DFT results

Formula & Space group & experiment & Method & Result \\
\hline
V2MoRh9 & R3m & - & r²SCAN & shear modulus 149 GPa; Young's modulus 380 GPa; Poisson ratio 0.28; density 11.4 g/cm³; hydrostatic bulk modulus 284 GPa; universal anisotropy index 0.17 \\
kesterite Cu$_{2}$HgSnS$_{4}$ & - & - & r2SCAN+rVV10 & shear modulus 24 GPa; Young's modulus 65 GPa \\
Pb5(PO4)3Cl & P63/m & density = 7.04 g/cm³ (pyromorphite, specific gravity of mineral) & r²SCAN & shear modulus 29.1 GPa; Young's modulus 74.8 GPa; Poisson ratio 0.28; density 7.06 g/cm³; hydrostatic bulk modulus 56.7 GPa; universal anisotropy index 0.07 \\
Nd$_{4}$AsTe$_{3}$ & Cmmm & - & GGA-PBEsol & shear modulus 32 GPa; Young's modulus 84 GPa \\
Sc$_{2}$Pd$_{8}$As & P4/mmm & - & r²SCAN & shear modulus 64.2 GPa; Young's modulus 170 GPa; Poisson ratio 0.32; density 9.67 g/cm³; hydrostatic bulk modulus 161 GPa; universal anisotropy index 0.23 \\
MnCo3Al4 & P4/mmm & - & r²SCAN & shear modulus 109 GPa; Young's modulus 261 GPa; Poisson ratio 0.19; density 5.94 g/cm³; hydrostatic bulk modulus 141 GPa; universal anisotropy index 0.75 \\
MgAl4GeN6 & P21 & - & r²SCAN & shear modulus 117 GPa; Young's modulus 293 GPa \\
La$_{3}$Ag$_{4}$Si$_{4}$ & Immm & - & r²SCAN & shear modulus 45.8 GPa; Young's modulus 117 GPa; Poisson ratio 0.28; density 6.74 g/cm³; hydrostatic bulk modulus 86.5 GPa; universal anisotropy index 0.34 \\
ScCu$_{4}$Zn$_{8}$ & I4/mmm & - & r²SCAN & shear modulus 46.3 GPa; Young's modulus 122 GPa; Poisson ratio 0.32; density 7.61 g/cm³; hydrostatic bulk modulus 114 GPa; universal anisotropy index 0.67 \\
In$_{2}$Ge$_{2}$O$_{7}$ & Fd$\bar{3}$m & - & r²SCAN & shear modulus 97.8 GPa; Young's modulus 257 GPa; Poisson ratio 0.31; density 7.00 g/cm³; hydrostatic bulk modulus 229 GPa; universal anisotropy index 0.50 \\
PrMgNi$_{4}$ & F$\bar{4}$3m & - & r²SCAN & shear modulus 52.5 GPa; Young's modulus 138 GPa; Poisson ratio 0.31; density 7.56 g/cm³; hydrostatic bulk modulus 123 GPa; universal anisotropy index 0.12 \\
Ba$_{2}$PbTiO$_{6}$ & P4mm & - & r²SCAN & shear modulus 78 GPa; Young's modulus 194 GPa \\
CaAuSb & P6$_{3}$/mmc & - & r²SCAN & shear modulus 27.6 GPa; Young's modulus 71.6 GPa; Poisson ratio 0.30; density 7.75 g/cm³; hydrostatic bulk modulus 51.3 GPa; universal anisotropy index 1.0 \\
HfMn$_{3}$Co$_{3}$Ru & R$\bar{3}$m & - & r²SCAN & shear modulus 92 GPa; Young's modulus 235 GPa \\
La$_{2}$Pt & P4/mmm & - & r²SCAN & shear modulus 15 GPa; Young's modulus 43 GPa \\
SrPdPt$_{2}$Ga$_{4}$ & R$\bar{3}$m & - & r²SCAN & shear modulus 34.4 GPa; Young's modulus 90.9 GPa; Poisson ratio 0.32; density 9.63 g/cm³; hydrostatic bulk modulus 81.2 GPa; universal anisotropy index 2.7 \\